Compound  Space group  System  Theory  Result
Ba₄Bi₃O₁₂Sb  No. 12  electron carriers  HSE06 + SOC  900 K Seebeck coefficient when doped to 1e+18 carriers per cubic centimeter -621 μV/K; 900 K Seebeck coefficient when doped to 1e+19 carriers per cubic centimeter -427 μV/K; 900 K Seebeck coefficient when doped to 1e+20 carriers per cubic centimeter -241 μV/K; 900 K Seebeck coefficient when doped to 1e+21 carriers per cubic centimeter -79 μV/K
cubic NiAl(110)/hexagonal YInO₃(11-20)  -  -  r2SCAN+rVV10  shortest interfacial contact distance 1.86 Å; dipole potential step across the interface 1.61 eV
green phase BaCuEr₂O₅  -  -  r2SCAN  electron mass parallel to the b-axis 6.6 m₀; electron effective mass along a 15 m₀
CuPdS₆  No. 2  -  r2SCAN+rVV10  net magnetization 0.00 μB per atom